Computed values

SrAlGe (strontium aluminum germanide) (P6₃/mmc, no. 194) was studied in DFT (r2SCAN), where its states at the Fermi level per eV per atom of its element (Sr 4d) equals 0.65, its states at the Fermi level per eV per atom of its element (Al 3p) equals 0.32, its states at the Fermi level per eV per atom of its element (Ge 4s) equals 0.021 and its states at the Fermi level per eV per atom of its element (Ge 4p) equals 0.20. Within DFT (r2SCAN), Cu2GaSeS2 (Cc) is found to have a states at the Fermi level per eV per atom of its element (Cu 3d) of 0.63, a states at the Fermi level per eV per atom of its element (Ga 4s) of 0.008, a states at the Fermi level per eV per atom of its element (Ga 4p) of 0.040, a states at the Fermi level per eV per atom of its element (Se 4p) of 0.34 and a states at the Fermi level per eV per atom of its element (S 3p) of 0.58. Within DFT (r2SCAN), CaSnB (calcium tin boride) (P6̄m2, no. 187) is found to have a states at the Fermi level per eV per atom of its element (Ca 3d) of 0.45, a states at the Fermi level per eV per atom of its element (B 2p) of 0.22, a states at the Fermi level per eV per atom of its element (Sn 5s) of 0.016 and a states at the Fermi level per eV per atom of its element (Sn 5p) of 0.14. Within DFT (r2SCAN), Np₃Si₂ (neptunium silicide) (P4/mbm, no. 127) is found to have a states at the Fermi level per eV per atom of its element (Np 6d) of 0.55, a states at the Fermi level per eV per atom of its element (Np 5f) of 0.58 and a states at the Fermi level per eV per atom of its element (Si 3p) of 0.16. intermetallic Cu₆Zn₃Al (P2₁/m, no. 11) was studied in DFT (r2SCAN), where its states at the Fermi level per eV per atom of its element (Cu 3d) equals 0.078, its states at the Fermi level per eV per atom of its element (Zn 3d) equals 0.007 and its states at the Fermi level per eV per atom of its element (Al 3p) equals 0.38. intermetallic La₂Ir₃AgSn₄ (P4̄m2, no. 115) was studied in DFT (r2SCAN), where its states at the Fermi level per eV per atom of its element (La 5d) equals 0.68, its states at the Fermi level per eV per atom of its element (La 4f) equals 0.074, its states at the Fermi level per eV per atom of its element (Ir 5d) equals 0.56, its states at the Fermi level per eV per atom of its element (Ag 4d) equals 0.077, its states at the Fermi level per eV per atom of its element (Sn 5s) equals 0.024 and its states at the Fermi level per eV per atom of its element (Sn 5p) equals 0.38. intermetallic Y₂Pt₃AgSn₄ (P4̄m2, no. 115) was studied in DFT (r2SCAN), where its states at the Fermi level per eV per atom of its element (Y 4d) equals 0.62, its states at the Fermi level per eV per atom of its element (Pt 5d) equals 0.22, its states at the Fermi level per eV per atom of its element (Ag 4d) equals 0.071, its states at the Fermi level per eV per atom of its element (Sn 5s) equals 0.042 and its states at the Fermi level per eV per atom of its element (Sn 5p) equals 0.31. Al2 Au1 Fe1 Ir2 Ti2 (P4̄m2, no. 115) was studied in DFT (r2SCAN), where its states at the Fermi level per eV per atom of its element (Ti 3d) equals 0.53, its states at the Fermi level per eV per atom of its element (Fe 3d) equals 0.62, its states at the Fermi level per eV per atom of its element (Ir 5d) equals 0.45, its states at the Fermi level per eV per atom of its element (Au 5d) equals 0.18 and its states at the Fermi level per eV per atom of its element (Al 3p) equals 0.26. intermetallic Co₂Ir (C2/m, no. 12) was studied in DFT (r2SCAN), where its states at the Fermi level per eV per atom of its element (Co 3d) equals 0.66 and its states at the Fermi level per eV per atom of its element (Ir 5d) equals 0.47. intermetallic Ti₆MoCo (I4/mmm, no. 139) was studied in DFT (r2SCAN), where its states at the Fermi level per eV per atom of its element (Ti 3d) equals 0.93, its states at the Fermi level per eV per atom of its element (Mo 4d) equals 0.55 and its states at the Fermi level per eV per atom of its element (Co 3d) equals 0.56. intermetallic In₂Sn (I4/mmm, no. 139) was studied in DFT (r2SCAN), where its states at the Fermi level per eV per atom of its element (In 5s) equals 0.13, its states at the Fermi level per eV per atom of its element (In 5p) equals 0.29, its states at the Fermi level per eV per atom of its element (Sn 5s) equals 0.10 and its states at the Fermi level per eV per atom of its element (Sn 5p) equals 0.45. intermetallic La₆CuAu₅ (Immm, no. 71) was studied in DFT (r2SCAN), where its states at the Fermi level per eV per atom of its element (La 5d) equals 1.06, its states at the Fermi level per eV per atom of its element (La 4f) equals 0.14, its states at the Fermi level per eV per atom of its element (Cu 3d) equals 0.11 and its states at the Fermi level per eV per atom of its element (Au 5d) equals 0.10. La3Bi2Sb (Immm) was studied in r2SCAN+rVV10, where its states at the Fermi level per eV per atom of its element (La 5d) equals 0.071, its states at the Fermi level per eV per atom of its element (La 4f) equals 0.019, its states at the Fermi level per eV per atom of its element (Bi 6s) equals 0.00, its states at the Fermi level per eV per atom of its element (Bi 6p) equals 0.067, its states at the Fermi level per eV per atom of its element (Sb 5s) equals 0.00 and its states at the Fermi level per eV per atom of its element (Sb 5p) equals 0.054. BaCa2Zn2Sn2 (R-3m) was studied in DFT (r2SCAN), where its states at the Fermi level per eV per atom of its element (Ba 5d) equals 0.24, its states at the Fermi level per eV per atom of its element (Ca 3d) equals 0.074, its states at the Fermi level per eV per atom of its element (Zn 3d) equals 0.002, its states at the Fermi level per eV per atom of its element (Sn 5s) equals 0.006 and its states at the Fermi level per eV per atom of its element (Sn 5p) equals 0.062. Within DFT (r2SCAN), intermetallic VRu₂Ir (Ama2, no. 40) is found to have a states at the Fermi level per eV per atom of its element (V 3d) of 0.99, a states at the Fermi level per eV per atom of its element (Ru 4d) of 0.87 and a states at the Fermi level per eV per atom of its element (Ir 5d) of 0.56. Ni2Rh3Cu (C2/c) was studied in DFT (r2SCAN), where its states at the Fermi level per eV per atom of its element (Ni 3d) equals 1.23, its states at the Fermi level per eV per atom of its element (Rh 4d) equals 1.24 and its states at the Fermi level per eV per atom of its element (Cu 3d) equals 0.30. Within DFT (r2SCAN), intermetallic Y₃Ag₅Al₆ (Immm, no. 71) is found to have a states at the Fermi level per eV per atom of its element (Y 4d) of 0.81, a states at the Fermi level per eV per atom of its element (Ag 4d) of 0.069 and a states at the Fermi level per eV per atom of its element (Al 3p) of 0.32. intermetallic MgIn₃Ga₂ (C2/m, no. 12) was studied in DFT (r2SCAN), where its states at the Fermi level per eV per atom of its element (In 5s) equals 0.11, its states at the Fermi level per eV per atom of its element (In 5p) equals 0.32, its states at the Fermi level per eV per atom of its element (Ga 4s) equals 0.089 and its states at the Fermi level per eV per atom of its element (Ga 4p) equals 0.28. Within DFT (r2SCAN), Ca2Pt5Si3 (Ibam) is found to have a states at the Fermi level per eV per atom of its element (Ca 3d) of 0.43, a states at the Fermi level per eV per atom of its element (Pt 5d) of 0.34 and a states at the Fermi level per eV per atom of its element (Si 3p) of 0.56. As1 Te2 Ti2 (R3̄m, no. 166) was studied in r2SCAN+rVV10, where its states at the Fermi level per eV per atom of its element (Ti 3d) equals 0.85, its states at the Fermi level per eV per atom of its element (As 4s) equals 0.008, its states at the Fermi level per eV per atom of its element (As 4p) equals 0.076, its states at the Fermi level per eV per atom of its element (Te 5s) equals 0.008 and its states at the Fermi level per eV per atom of its element (Te 5p) equals 0.19. Al₈Si (aluminum silicide) (I4/mmm, no. 139) was studied in DFT (r2SCAN), where its states at the Fermi level per eV per atom of its element (Al 3p) equals 0.24 and its states at the Fermi level per eV per atom of its element (Si 3p) equals 0.31. Within DFT (r2SCAN), YAu2GaAl (P4/nmm) is found to have a states at the Fermi level per eV per atom of its element (Y 4d) of 0.80, a states at the Fermi level per eV per atom of its element (Au 5d) of 0.092, a states at the Fermi level per eV per atom of its element (Ga 4s) of 0.028, a states at the Fermi level per eV per atom of its element (Ga 4p) of 0.27 and a states at the Fermi level per eV per atom of its element (Al 3p) of 0.43. Within r2SCAN+rVV10, intermetallic Sr₆PdBi₂ (P6̄2m, no. 189) is found to have a states at the Fermi level per eV per atom of its element (Sr 4d) of 0.37, a states at the Fermi level per eV per atom of its element (Pd 4d) of 0.061, a states at the Fermi level per eV per atom of its element (Bi 6s) of 0.007 and a states at the Fermi level per eV per atom of its element (Bi 6p) of 0.12. Ti₆Pb₂O (titanium lead oxide) (P3̄m1, no. 164) was studied in DFT (r2SCAN), where its states at the Fermi level per eV per atom of its element (Ti 3d) equals 1.03, its states at the Fermi level per eV per atom of its element (Pb 6s) equals 0.010, its states at the Fermi level per eV per atom of its element (Pb 6p) equals 0.13 and its states at the Fermi level per eV per atom of its element (O 2p) equals 0.052. Within DFT (r2SCAN), SrMgPd₅P₂ (strontium magnesium palladium phosphide) (P4/mmm, no. 123) is found to have a states at the Fermi level per eV per atom of its element (Sr 4d) of 0.22, a states at the Fermi level per eV per atom of its element (Pd 4d) of 0.24 and a states at the Fermi level per eV per atom of its element (P 3p) of 0.31. CaTiIr₂Si (calcium titanium iridium silicide) (I4̄m2, no. 119) was studied in DFT (r2SCAN), where its states at the Fermi level per eV per atom of its element (Ca 3d) equals 0.50, its states at the Fermi level per eV per atom of its element (Ti 3d) equals 0.84, its states at the Fermi level per eV per atom of its element (Ir 5d) equals 0.35 and its states at the Fermi level per eV per atom of its element (Si 3p) equals 0.52. Cu2Au2Bi (P4/mbm) was studied in DFT (r2SCAN), where its states at the Fermi level per eV per atom of its element (Cu 3d) equals 0.077, its states at the Fermi level per eV per atom of its element (Au 5d) equals 0.065, its states at the Fermi level per eV per atom of its element (Bi 6s) equals 0.038 and its states at the Fermi level per eV per atom of its element (Bi 6p) equals 0.42. Within DFT (r2SCAN), intermetallic Sr₂NiPt₄Sn₃ (P4̄m2, no. 115) is found to have a states at the Fermi level per eV per atom of its element (Sr 4d) of 0.35, a states at the Fermi level per eV per atom of its element (Ni 3d) of 0.86, a states at the Fermi level per eV per atom of its element (Pt 5d) of 0.31, a states at the Fermi level per eV per atom of its element (Sn 5s) of 0.045 and a states at the Fermi level per eV per atom of its element (Sn 5p) of 0.51. Within DFT (r2SCAN), diruthenium phosphide (Pnma, no. 62) is found to have a states at the Fermi level per eV per atom of its element (Ru 4d) of 0.93 and a states at the Fermi level per eV per atom of its element (P 3p) of 0.087. Within DFT (r2SCAN), Sc4Mg3Zn (P4/mmm) is found to have a states at the Fermi level per eV per atom of its element (Sc 3d) of 1.25 and a states at the Fermi level per eV per atom of its element (Zn 3d) of 0.022. intermetallic CaAuIn (P6₃/mmc, no. 194) was studied in DFT (r2SCAN), where its states at the Fermi level per eV per atom of its element (Ca 3d) equals 0.36, its states at the Fermi level per eV per atom of its element (Au 5d) equals 0.073, its states at the Fermi level per eV per atom of its element (In 5s) equals 0.031 and its states at the Fermi level per eV per atom of its element (In 5p) equals 0.65. Within DFT (r2SCAN), SrY5In3 (P63/mcm) is found to have a states at the Fermi level per eV per atom of its element (Sr 4d) of 0.21, a states at the Fermi level per eV per atom of its element (Y 4d) of 0.61, a states at the Fermi level per eV per atom of its element (In 5s) of 0.006 and a states at the Fermi level per eV per atom of its element (In 5p) of 0.15.